Simulation summary

Calculations on hexagonal Al3Ca2Si in P-6m2 with r2SCAN meta-GGA yield a volume of the conventional unit cell (Z = 1) of 143.2 Å³. With SevenNet-0 (machine-learned potential), we obtain for cubic tantalum dioxide (TaO2) in Pa-3 a cell volume (Z = 4) of 133.9 Å³.